Calculated properties

r2SCAN run on Sn2AlAu8 (C2/m, No. 12) finished: mean Bader charge (Au) = -0.45 e, mean Bader charge (Al) = 2.00 e, mean Bader charge (Sn) = 0.81 e
r²SCAN+rVV10 run on Ca2BaCs3I9 (P-3m1, No. 164) finished: mean Bader charge (Cs) = 0.88 e, mean Bader charge (Ba) = 1.48 e, mean Bader charge (Ca) = 1.51 e, mean Bader charge (I) = -0.79 e
r2SCAN run on Ru2La2Ge2C (C2/m, No. 12) finished: mean Bader charge (La) = 1.55 e, mean Bader charge (Ru) = -0.41 e, mean Bader charge (Ge) = -0.59 e, mean Bader charge (C) = -1.11 e
r²SCAN+rVV10 run on C11H10Cl2CuIN2S2 (P-1, No. 2) finished: mean Bader charge (N) = -1.32 e, mean Bader charge (H) = 0.09 e, mean Bader charge (Cu) = 0.55 e, mean Bader charge (C) = 0.18 e, mean Bader charge (S) = 0.10 e, mean Bader charge (I) = -0.53 e
r²SCAN+rVV10 run on Ba11P10 (Immm) finished: mean Bader charge (Ba) = 1.27 e, mean Bader charge (P) = -1.39 e
r²SCAN+rVV10 run on GaSrBaGeN (P21/m, No. 11) finished: mean Bader charge (Ba) = 1.30 e, mean Bader charge (Sr) = 1.43 e, mean Bader charge (Ga) = 0.31 e, mean Bader charge (Ge) = -1.30 e, mean Bader charge (N) = -1.74 e
r²SCAN+rVV10 run on SnAu2BaSb (I-4m2, No. 119) finished: mean Bader charge (Ba) = 1.34 e, mean Bader charge (Au) = -0.85 e, mean Bader charge (Sn) = 0.35 e, mean Bader charge (Sb) = 0.00 e
r²SCAN+rVV10 run on C11H21N3 (Cc, No. 9) finished: mean Bader charge (C) = 0.27 e, mean Bader charge (H) = 0.04 e, mean Bader charge (N) = -1.27 e
r2SCAN run on PtAu2Ga6 (Immm) finished: mean Bader charge (Pt) = -1.37 e, mean Bader charge (Au) = -1.15 e, mean Bader charge (Ga) = 0.61 e
r²SCAN+rVV10 run on InMnLaSe3 (Cmcm, No. 63) finished: mean Bader charge (La) = 1.82 e, mean Bader charge (Mn) = 1.01 e, mean Bader charge (In) = 0.65 e, mean Bader charge (Se) = -1.16 e